DFT results

Task: estimate the r2SCAN+SOC result for lanthanum indium oxide (La₂InO₂) in I4/mmm, tetragonal.
Answer: unit cell volume (Z = 2) 244.6 Å³ and volume per atom 24.46 Å³

Q: What does DFT-PBEsol give for AsBi₃Ca₈O₂ in Amm2, orthorhombic?
A: The unit cell volume is 702.0 Å³ and the number of atoms in the cell is 28.

Q: What does DFT-PBEsol give for the Y-Pd-Rh compound Y₂PdRh in P4/mmm, tetragonal?
A: The unit cell volume is 80.25 Å³, the number of formula units Z is 1 and the volume per atom is 20.06 Å³.

Task: estimate the DFT-PBEsol result for TiWC2 in Pmm2.
Answer: unit cell volume (4 atoms) 41.73 Å³ and volume per atom 10.43 Å³

Task: estimate the DFT-PBE result for L12 AuPd₃ in Pm3̄m, cubic.
Answer: unit cell volume 63.84 Å³ and number of atoms in the cell 4

Task: estimate the PET-OMat-S (machine-learned potential) result for sodium gold chloride (NaAuCl₂) in P4/mmm, tetragonal.
Answer: unit cell volume (4 atoms) 89.33 Å³

Q: What does DFT-r2SCAN give for the Sr-Y-Mg compound SrY₂Mg₃ in P4/mmm, tetragonal?
A: The unit cell volume is 182.9 Å³ and the number of formula units Z is 1.

Task: estimate the SevenNet-0+D3(BJ) (machine-learned potential) result for As2Sb2Se3Te3 in Cm.
Answer: unit cell volume 534.2 Å³ and number of atoms in the cell 20

Task: estimate the DFT-r2SCAN result for As₅B₃Ga₂ in R3m, rhombohedral.
Answer: unit cell volume (hexagonal axes) 514.9 Å³ and number of formula units Z 3

Task: estimate the PET-OMat-S (machine-learned potential) result for α-titanium.
Answer: unit cell volume (2 atoms) 34.66 Å³ and volume per atom 17.33 Å³

Q: What does DFT-r2SCAN give for rubidium titanium cadmium arsenide (RbTiCdAs₂) in I4̄m2, tetragonal?
A: The unit cell volume (10 atoms) is 272.9 Å³.

Task: estimate the DFT-r2SCAN result for scandium magnesium oxide (Sc₃MgO) in Cm, monoclinic.
Answer: unit cell volume 370.0 Å³ and number of formula units Z 4